Simulation summary

Crystal & Space group & Theory & Result \\
\hline
P6/mmm YB2(10-10) on R-3m Bi2Te3(0001) & - & r2SCAN+rVV10 & minimum atom–atom distance between film and substrate 2.88 angstrom \\
CsNa2Cl3 & #164 & r2SCAN meta-GGA & orientationally averaged effective hole mass (harmonic average) 1.413 m0; GH 11.90 GPa; aggregate Young's modulus Y (VRH) 30.20 GPa; elastic modulus C11 32.86 GPa; elastic modulus C12 12.83 GPa \\
Bi3Te2Se & #164 & r2SCAN+rVV10 & principal component of the electric field gradient at the selenium site -9.82 ×10²¹ V/m²; ηQ(Se) 0.00 \\
Y2Pd3PtAl2 & #156 & r2SCAN meta-GGA & unscreened Drude plasma frequency ħω_p 4.85 eV; lowest unscreened intraband plasma energy over electric-field directions 3.76 eV; energy of the lowest-lying plasmon 12.96 eV; −Re(ε)/Im(ε) at a wavelength of 633 nm 0.82; solar absorptance of an opaque sample 36 %; light transmittance τv of a 10 nm layer 50 % \\
HfTaTi2N2 & #6 & r2SCAN+SOC & electronic DOS in a window of about ±0.2 eV centered on the Fermi energy 0.435 states/eV per atom \\
BaNi2Sb2 & #139 & r2SCAN meta-GGA & electron occupation of the 5p subshell per antimony atom 4.0; Sb 5p-band center vs. EF (occupied states) -3.35 eV \\
NdBiO4 & #13 & r2SCAN meta-GGA & hole effective mass mh* at 19° to the [10−1] axis 1.9 m0; hole effective mass mh* at 22° to the [101] axis 4.8 m0; hole effective mass along the b axis 9.7 m0 \\
TiGe & #63 & r2SCAN meta-GGA & color coordinate L* 74; colour parameter a* 3; b* value 7; CIELAB chroma C* 8 \\